crystal & symmetry & system & functional & calculated Kane energy of the transition across the least direct gap [eV] \\
\hline
Na₄CdP₂ & R3̄m & - & r2SCAN meta-GGA & 0.00 \\
α-BaZn₂As₂ & - & - & r2SCAN meta-GGA & 0.00 \\
KInBr2 & P21/m & gap: HSE06, wavelength: 589, thickness: 500 & r²SCAN+rVV10 & 6.46 \\
ordered Mg₀.₂₅Zn₀.₇₅Se & I4̄2m & - & r²SCAN+rVV10 & 12.44 \\